First-principles data

r2SCAN run on TbPtGe2 in Immm finished: average Bader volume of Tb = 17.1 Å^3, average Bader volume of Pt = 22.9 Å^3, average Bader volume of Ge = 18.6 Å^3